Calculations on Mg2BiN [Cmcm] with r2SCAN yield a density of 5.96 g/cc, an energy above the convex hull of competing phases of 102 meV/atom, a cohesive energy of the solid of 3.17 eV per atom and an electronic density of states at the Fermi level N(EF) of 0.23 per eV per atom.

With r2SCAN, we obtain for Ca14YRuO4(O2)14 [I-4m2] a density of 3.55 g/cc, an energy above the convex hull of competing phases of 162 meV/atom and a cohesive energy of the solid of 4.75 eV per atom.

Calculations on ordered MgTe0.2S0.8 [I4/mmm] with r2SCAN yield a density of 3.21 g/cc, an energy above the convex hull of competing phases of 97 meV/atom and a cohesive energy of the solid of 3.72 eV per atom.

With r²SCAN+rVV10, we obtain for In2SiF6 [Fm-3m] a density of 4.25 g/cc, an energy above the convex hull of competing phases of 26 meV/atom and a cohesive energy of the solid of 4.44 eV per atom.

With r²SCAN+rVV10, we obtain for SrSnGeO5 [P-1] a density of 5.59 g/cc, an energy above the convex hull of competing phases of -24 meV/atom and a cohesive energy of the solid of 5.33 eV per atom.

Calculations on melt-quenched amorphous Si0.53Li0.29Al0.18O1.475 with r²SCAN+rVV10 (remark: a learned potential made the glass) yield a density of 2.454 g/cc, a Young modulus of 78.036 GPa, an avg. CN of cations of 4.000, an average nearest-neighbor bond length of 1.759 Å and an E_form of -2.923 eV per atom.

With r2SCAN, we obtain for TaMn5Al4 [P4/mmm] a density of 6.47 g/cc.

With r²SCAN+rVV10, we obtain for Be7Sn3Bi2 [P-3m1] (without spin polarization) a density of 6.00 g/cc, a cohesive energy of the solid of 3.38 eV per atom and an electronic density of states at the Fermi level N(EF) of 0.293 per eV per atom.

With a learned potential, we obtain for melt-quenched amorphous Y0.32Si0.28Mg0.27Al0.13O1.505 a density of 3.676 g/cc, a number of atoms per unit volume of 78.699 atoms/nm³ and a cation coordination number (average) of 5.128.

With r²SCAN+rVV10, we obtain for Cu2GaBTe4 [I-4] a density of 6.19 g/cc, an energy above the convex hull of competing phases of 87 meV/atom and a cohesive energy of the solid of 3.54 eV per atom.

Calculations on CuCr4TiSe8 [F-43m] with r2SCAN yield a density of 5.38 g/cc.

Calculations on Cs3Ga2AlTe6 [I4/mcm] with r²SCAN+rVV10 yield a density of 5.05 g/cc, an energy above the convex hull of competing phases of 30 meV/atom and a cohesive energy of the solid of 3.16 eV per atom.

With r2SCAN, we obtain for Mo5As4Se [P-6m2] a density of 8.76 g/cc, an energy above the convex hull of competing phases of 169 meV/atom, a cohesive energy of the solid of 4.42 eV per atom and an electronic density of states at the Fermi level N(EF) of 0.38 per eV per atom.

With r2SCAN, we obtain for FeCo3B4 [Pmn21] a density of 7.43 g/cc, an energy above the convex hull of competing phases of 36 meV/atom, a cohesive energy of the solid of 5.70 eV per atom and an electronic density of states at the Fermi level N(EF) of 0.32 per eV per atom.

Calculations on CsNa2As [Fm-3m] with HSE06 yield a density of 3.657 g/cc, a mean nearest-neighbour (NN) spacing of 3.345 Å, an a of 7.725 Å and an average distance from the As site to its 8 nearest neighbors of 3.345 Å.

Calculations on GdSbI6 [R3] with r²SCAN+rVV10 yield a density of 5.12 g/cc, an energy above the convex hull of competing phases of 2 meV/atom and a cohesive energy of the solid of 2.95 eV per atom.

Calculations on GeSi4H2Br [C2/m] with r²SCAN+rVV10 yield a density of 2.60 g/cc, an energy above the convex hull of competing phases of 56 meV/atom and a cohesive energy of the solid of 3.78 eV per atom.

With r²SCAN+rVV10, we obtain for Zn3Sb2P4 [P21/c] (without spin polarization) a density of 4.54 g/cc and a cohesive energy of the solid of 2.95 eV per atom.

With r2SCAN, we obtain for BaNi3As2 [C2/m] a density of 7.14 g/cc, an energy above the convex hull of competing phases of 53 meV/atom, a cohesive energy of the solid of 4.21 eV per atom and an electronic density of states at the Fermi level N(EF) of 0.79 per eV per atom.

Calculations on La2Zr2O7 [Fd-3m] with r2SCAN yield a density of 6.01 g/cc, an energy above the convex hull of competing phases of -57 meV/atom and a cohesive energy of the solid of 7.36 eV per atom. In experiments on it, the density is 6.05 g/cm³.

Calculations on Ni2InSb3 [Pm] with r²SCAN+rVV10 yield a density of 7.34 g/cc, an energy above the convex hull of competing phases of 64 meV/atom, a cohesive energy of the solid of 3.66 eV per atom and an electronic density of states at the Fermi level N(EF) of 0.39 per eV per atom.

With r²SCAN+rVV10, we obtain for wurtzite AlAs [P63mc] a density of 3.72 g/cc, an energy above the convex hull of competing phases of 6 meV/atom and a cohesive energy of the solid of 4.00 eV per atom. When AlAs (F-43m) is measured, the density is 3.73 g/cm³ (300 K) and the cohesive energy is 178 kcal/mol.

Calculations on melt-quenched amorphous Al0.5Si0.5OxNy (N/(N+O) = 0.06) with r²SCAN+rVV10 (remark: a learned potential made the glass) yield a density of 2.71 g/cc.

Calculations on Ba2Pt [R-3m] with rev-vdW-DF2 yield a density of 5.99 g/cc and an electronic density of states at the Fermi level N(EF) of 0.423 per eV per atom.

Calculations on melt-quenched amorphous Al0.59Hf0.26Si0.15OxNy (N/(N+O) = 0.32) with r²SCAN+rVV10 (remark: a learned potential made the glass) yield a density of 5.17 g/cc.

Calculations on Sc5GeTe4 [R-3m] with r2SCAN yield a density of 5.41 g/cc, an energy above the convex hull of competing phases of 2 meV/atom, a cohesive energy of the solid of 4.60 eV per atom and an electronic density of states at the Fermi level N(EF) of 0.48 per eV per atom.

Calculations on amorphous 82.3ZrO2·13.5SrO·4.2Sc2O3 with r²SCAN+rVV10 (remark: a learned potential made the glass) yield a density of 5.179 g/cc, a Young modulus of 121.319 GPa, an avg. CN of cations of 6.509, an average nearest-neighbor bond length of 2.199 Å and an E_form of -3.644 eV per atom.

With r²SCAN+rVV10, we obtain for SrCaPbSe3 [I4mm] a density of 5.54 g/cc, an energy above the convex hull of competing phases of 19 meV/atom and a cohesive energy of the solid of 4.34 eV per atom.

With r²SCAN+rVV10, we obtain for melt-quenched amorphous Si0.9Zr0.1OxNy (N/(N+O) = 0.2) (remark: a learned potential made the glass) a density of 2.733 g/cc, a Young modulus of 95.322 GPa, an avg. CN of cations of 4.117, an average nearest-neighbor bond length of 1.705 Å and an E_form of -2.552 eV per atom.

With r2SCAN, we obtain for EuBO3 [P21/c] a density of 5.79 g/cc, an energy above the convex hull of competing phases of 35 meV/atom and a cohesive energy of the solid of 6.37 eV per atom.

Calculations on Nb2CoB2 [P4/mbm] with r2SCAN yield a density of 7.81 g/cc, an energy above the convex hull of competing phases of 18 meV/atom, a cohesive energy of the solid of 6.66 eV per atom and an electronic density of states at the Fermi level N(EF) of 0.31 per eV per atom.

With r²SCAN+rVV10, we obtain for ZnGa2SiS6 [Cc] a density of 3.40 g/cc, an energy above the convex hull of competing phases of 107 meV/atom and a cohesive energy of the solid of 3.85 eV per atom.